Simulation summary

Compound	Symmetry	Theory	Result
triclinic Hf₃Au₃Zn₃Al₂Ga	P1̄, triclinic	PET-OMat-S (machine-learned potential)	unit cell volume (Z = 2) 417.3 Å³
hexagonal In₂TeSe	P6₃mc, hexagonal	PET-MAD-S 1.6+D3(BJ) (machine-learned potential)	unit-cell volume 258.6 Å³; number of formula units Z 2
LN-type zinc metatitanate	-	PBEsol	volume of the conventional unit cell (hexagonal axes) 305.5 Å³; number of formula units Z 6
tetragonal HfCo₄Ge₃	I4/mmm, tetragonal	PET-OMat-S (machine-learned potential)	unit cell volume 208.3 Å³; number of atoms in the cell 16
rhombohedral Sn₂GaSbS₅	R3m, rhombohedral	rVV10	unit cell volume (hexagonal axes, 27 atoms) 664.1 Å³; volume per atom 24.60 Å³
monoclinic Ti₃Cr₂N₅	C2/m, monoclinic	PBEsol	volume of the unit cell (20 atoms) 178.5 Å³
monoclinic ordered CuAlS₀.₅Te₁.₅	C2, monoclinic	LDA	unit cell volume (16 atoms) 382.8 Å³; volume per atom 23.92 Å³
monoclinic FeAl₂Br₈	C2/m, monoclinic	r2SCAN+U+rVV10	cell volume (Z = 2) 662.6 Å³
trigonal TaMoS₃Se	P3m1, trigonal	PBE+D3(BJ)	unit-cell volume 111.7 Å³; number of atoms in the cell 6
Co3Al2Ge2	R-3m	r2SCAN	conventional cell volume (hexagonal axes) 263.8 Å³; number of formula units Z 3; volume per atom 12.56 Å³
orthorhombic Sr₄NiO₅	Cmcm, orthorhombic	r2SCAN+U	conventional cell volume 634.8 Å³; number of formula units Z 4
hexagonal LiCl (lithium chloride)	P6₃/mmc, hexagonal	PET-OMAD-S (machine-learned potential)	unit-cell volume 64.79 Å³; number of formula units Z 2
cubic Zr₄MoZn₃	Im3̄m, cubic	r2SCAN	unit cell volume 295.7 Å³; number of atoms in the cell 16; volume per atom 18.48 Å³
Nb6V	R-3	PET-OMAD-S (machine-learned potential)	cell volume (hexagonal axes, 21 atoms) 355.5 Å³; volume per atom 16.93 Å³
tetragonal ordered ScRh₂Ga₀.₅Al₀.₅	P4/mmm, tetragonal	MACE-MPA-0 (machine-learned potential)	unit cell volume (8 atoms) 120.9 Å³
rhombohedral Cd₂YPO₆	R3̄, rhombohedral	MACE-MPA-0 (machine-learned potential)	unit cell volume (hexagonal axes, Z = 3) 349.9 Å³; volume per atom 11.66 Å³
Y5Bi4Sb	I4/m	r2SCAN+rVV10	unit cell volume 616.6 Å³; number of formula units Z 2
HgMg2SeTe2	P3m1	SevenNet-l3i5 (machine-learned potential)	cell volume V 196.8 Å³; number of atoms in the cell 6; volume per atom 32.81 Å³
tetragonal Cu₅AlO₃S	P4mm, tetragonal	r2SCAN+rVV10	unit cell volume 114.6 Å³; number of atoms in the cell 10
monoclinic BiSbSe₃	C2/m, monoclinic	PBE+D3(BJ)	cell volume (20 atoms) 543.0 Å³
monoclinic KI₃ (potassium triiodide)	C2/m, monoclinic	PBE	volume of the unit cell 1633 Å³; number of formula units Z 6; volume per atom 68.06 Å³
orthorhombic EuWC₂	Pnma, orthorhombic	r2SCAN	unit cell volume (16 atoms) 223.7 Å³
Sb	Fm-3m	LDA	cell volume 103.1 Å³; number of atoms in the cell 4
rock-salt GaAs	Fm-3m	HSE06	cell volume V (8 atoms) 151.4 Å³